Calculated properties

monoclinic CsRb3P2O7 (C2/m); HSE; theoretical energy gap 6.25 eV
orthorhombic SrCeCuSeS2 (Cmcm); HSE; theoretical energy gap 2.28 eV
Ni3PdN (Pm-3m); r²SCAN; theoretical energy gap 0.00 eV
orthorhombic Ce5P4S (Immm); r²SCAN; theoretical energy gap 0.00 eV
orthorhombic W2Co3Al (Cmmm); GGA-PBEsol; theoretical energy gap 0.00 eV
monoclinic Tl2CdF8 (C2/m); HSE; theoretical energy gap 3.58 eV
orthorhombic BeZnS2 (Pmc21); HSE; theoretical energy gap 4.36 eV
cubic MgFeRhPt(110) surface (F-43m), 4.3 Å thick layer; HSE; theoretical energy gap 0.00 eV